- In3 Pd4 Sn3 (P3m1, No. 156): PET-OMat-S (machine-learned potential) mean atomic volume 22.1 A^3/atom
- TaRh6Pt5 (Cmmm): DFT (r2SCAN) interband contribution to ε2 at 3 eV 21, interband contribution to ε2 at 5 eV 5.9